Compound & Space group & System & Method & Remark & Result \\
\hline
BaGa4O7 & Pmn21 & - & DFT-r2SCAN & - & average volume per atom 14.3 Å^3/atom \\
HfTe4Cl6 & #2 & - & r2SCAN+rVV10 & - & bulk modulus divided by modulus of rigidity 2.55; speed of sound (longitudinal) 2.44 km/s; shear-wave speed c_s 1.24 km/s; mean sound speed 1.39 km/s; Debye temperature T_D 132 K; minimum lattice thermal conductivity κ_min 0.28 W/m-K \\
FrLa2CuS4 & #63 & - & DFT-r2SCAN & - & r2SCAN band gap without spin-orbit coupling 1.21 eV \\
full-Heusler Co2HfSi & - & - & r2SCAN with spin–orbit coupling & - & cobalt orbital moment m_orb for S ∥ a 0.043 μ_B; hafnium orbital moment m_orb for S ∥ a -0.007 μ_B \\
Co4CuSn5 & #123 & - & DFT-PBEsol & - & electronic DOS in a window of about ±0.2 eV centered on the Fermi energy 0.778 states/eV per atom; spin polarization near the Fermi level -48.83 %; largest single-site spin moment (m_max) 0.675 μ_B \\
LiYTe2 & I41/amd & - & MACE-MPA-0+D3(BJ) (machine-learned potential) & - & average volume per atom 27.5 Å^3/atom \\
Ni3HfO5 & #143 & - & r2SCAN+U & - & magnetization M 0.00 Bohr magnetons per atom \\
Ag2MgGeS4 & #82 & - & DFT-r2SCAN & - & high-frequency dielectric constant 5.72; ε_ion 2.45; n 2.39; birefringence magnitude 0.057; electronic zero-frequency reflectivity R(0) 0.168; optical polarizability 26.1 Å³ per formula unit \\
ScSi(111) (Cmcm) covered by Ti6O(10-11) (P-31c) & - & - & r2SCAN+rVV10 & - & work of separation W_sep 3.10 J/m^2; minimum distance across the interface d_min 2.41 angstrom; contact potential difference (CPD) -0.51 eV \\
Ag2BeGeO4 & #82 & positive charge carriers (holes) & HSE06 with spin–orbit coupling & - & thermoelectric power (TEP) at 900 K with doping of 1e+18 per cubic centimetre 876 μV K⁻¹; thermoelectric power (TEP) at 900 K with doping of 1e+19 per cubic centimetre 678 μV K⁻¹; thermoelectric power (TEP) at 900 K with doping of 1e+20 per cubic centimetre 480 μV K⁻¹; thermoelectric power (TEP) at 900 K with doping of 1e+21 per cubic centimetre 281 μV K⁻¹ \\
YAu2Al3 & P6/mmm & - & DFT-r2SCAN & - & Y 4d partial density of states at the Fermi level per eV per Y atom 0.48; Au 5d partial density of states at the Fermi level per eV per Au atom 0.055; Al 3p partial density of states at the Fermi level per eV per Al atom 0.18 \\
half-Heusler ZrCoSb & F-43m & - & LAK & - & second-order elastic constant C33 276 GPa; second-order elastic constant C44 68.4 GPa; second-order elastic constant C66 68.4 GPa \\
Cd2SnSe3S & Cm & +1.2% uniaxial strain along [001] & DFT-r2SCAN & - & CBM effective mass 0.19 m_0 \\
Ruddlesden–Popper K3Cd2F7 & I4/mmm & - & DFT-r2SCAN & - & average volume per atom 17.5 Å^3/atom \\
U2ZrS5 & Pnma & - & DFT-r2SCAN & may be too low, without LO-TO splitting & ω_max 344 cm⁻¹ \\
Ca6N2Se3 & #167 & T/K = 300 & DFT-r2SCAN & - & median mean free path (MFP) of heat-conducting phonons 24 nm; median group velocity of heat-carrying phonons 3.0 km/s; median τ of heat-carrying phonons 7.1 ps \\
CdTe0.629Se0.371 & F-43m & random alloy & DFT-HSE06 & - & calculated band gap including spin-orbit coupling 1.23 eV; calculated bandgap bowing coefficient b 0.50 eV \\
MgRhTe & #216 & - & DFT-r2SCAN & - & 450 nm reflectance 26 %; 550 nm reflectance 24 %; 633 nm reflectance 26 %; 650 nm reflectance 25 % \\
CoPt2Cu & C2/m & - & MACE-MPA-0 (machine-learned potential) & - & average volume per atom 13.9 Å^3/atom \\
potassium hexahydroxoplumbate(IV) & #148 & antimony replacing lead (Sb(Pb)) & r2SCAN with HSE06 band edges & - & number of unpaired electrons in the +1 charge state 0.00; number of unpaired electrons in the 0 charge state 1; number of unpaired electrons in the -1 charge state 0.00 \\
TaRuCoGa & P-42m & - & MACE-MPA-0 (machine-learned potential) & - & K_0 253 GPa \\
BaScS2F & #123 & - & DFT-r2SCAN & - & K_0 76 GPa \\
ZrTi2O6 & P1 & - & DFT-r2SCAN & signs depend on the cell's orientation & electronic EO coefficient r63^el 0.14 pm/V; electronic EO coefficient r41^el 0.14 pm/V; electronic EO coefficient r11^el 0.01 pm/V; electronic EO coefficient r21^el -0.03 pm/V; electronic EO coefficient r31^el 0.00 pm/V; electronic EO coefficient r33^el -0.04 pm/V \\
Ta5VMn4 & #123 & - & DFT-r2SCAN & - & electronic DOS at the Fermi energy 0.41 per eV per atom \\
CuZn2AlS4 & #82 & - & DFT-r2SCAN & - & calculated minimum vertical band gap 2.180 eV \\
Ca2Si(001) (Pnma) covered by Co2Si(001) (Pnma) & - & - & r2SCAN+rVV10 & this method failed a lab check: work of separation & work of separation W_sep 2.32 J/m^2 \\
Ca2LaTaO6 & #12 & [100]–[010] shear strain: +2.25% & DFT-PBEsol & - & lowest optical-branch frequency at the BZ center (negative for an imaginary mode) -38.22 cm⁻¹; mean clamped-ion dielectric constant 4.512; long-wavelength index of refraction (isotropic average) 2.124 \\
Y2AlInN4 & #65 & - & PET-OMAD-S (machine-learned potential) & - & average volume per atom 12.7 Å^3/atom \\
Ru8C8H & P-6m2 & no spin & DFT-r2SCAN & - & ΔH_f 0.68 eV atom⁻¹ \\
SrPt2Al9 & #141 & - & DFT-r2SCAN & - & plasma frequency ω_p 3.47 eV; root-mean-square Fermi velocity 5.20 ×10⁵ m/s; ρλ 23.6 ×10⁻¹⁶ Ω m²; lowest plasma frequency ω_p 2.24 eV; largest principal plasma frequency 5.11 eV; figure of merit ρλ along the optimal transport axis 12.2 ×10⁻¹⁶ Ω m² \\
ScNbIr2Sb2 & #31 & - & HSE06 with spin–orbit coupling & - & undoped electrical conductivity over relaxation time along the a axis at 600 K 0.00083 ×10¹⁸ per Ω m s; undoped electrical conductivity over relaxation time along the a axis at 900 K 0.032 ×10¹⁸ per Ω m s; undoped electrical conductivity over relaxation time along the b axis at 600 K 0.00015 ×10¹⁸ per Ω m s; undoped electrical conductivity over relaxation time along the b axis at 900 K 0.0052 ×10¹⁸ per Ω m s; intrinsic σ/τ along c at 600 K 0.00066 ×10¹⁸ per Ω m s; intrinsic σ/τ along c at 900 K 0.025 ×10¹⁸ per Ω m s \\
Au2SiS3 & #36 & - & r2SCAN+rVV10 & - & elastic stiffness C11 23.0 GPa; elastic stiffness C12 17.1 GPa; elastic stiffness C13 17.7 GPa; elastic stiffness C22 71.8 GPa; elastic stiffness C23 35.4 GPa; elastic stiffness C33 63.3 GPa \\